With r2SCAN meta-GGA, we obtain for VMnNiIr (space group Pmmm) a bulk modulus of 197 GPa.
With r2SCAN meta-GGA, we obtain for Y6CN2S2 (space group C2/m) a bulk modulus of 105 GPa.
With r2SCAN meta-GGA, we obtain for Sr2AlTaO6 (space group P4/mmm) a bulk modulus of 186 GPa.
With r2SCAN meta-GGA, we obtain for Dy5Au2Sb (space group I4/mcm) a bulk modulus of 71 GPa.
With r2SCAN meta-GGA, we obtain for ordered Ba0.75Ca0.25Al2 (space group R3m) a bulk modulus of 47 GPa.
Calculations on SrPd2Ge2 (space group I4/mmm) with r2SCAN meta-GGA yield a bulk modulus of 84 GPa.
With r2SCAN meta-GGA, we obtain for LiRhAl2 (space group R-3m) a bulk modulus of 115 GPa.
With r2SCAN meta-GGA, we obtain for Er2Mn3Ru4B6 (space group R-3m) a bulk modulus of 158 GPa.
Calculations on Ca4(CN2)N2 (space group Pnma) with r2SCAN meta-GGA yield a bulk modulus of 72 GPa.
With r2SCAN+rVV10, we obtain for Cs3AsTe3 (space group C2/c) a bulk modulus of 13 GPa.
Calculations on Au5Cu3 (space group I4mm) with PET-MAD-S 1.6 (machine-learned potential) yield a bulk modulus of 129 GPa.
With r2SCAN meta-GGA, we obtain for Ti3NbSb (space group P-1) a bulk modulus of 124 GPa.
With r2SCAN meta-GGA, we obtain for Zr2ZnN (space group R-3m) a bulk modulus of 136 GPa.
With r2SCAN meta-GGA, we obtain for Sc6Os6InGa16 (space group Fm-3m) a bulk modulus of 127 GPa.
Calculations on Mg2ZnN2 (space group C2/m) with r2SCAN meta-GGA yield a bulk modulus of 101 GPa.
Calculations on Hg3Zn2Se5 (space group Cm) with PET-MAD-S 1.6 (machine-learned potential) yield a bulk modulus of 51 GPa.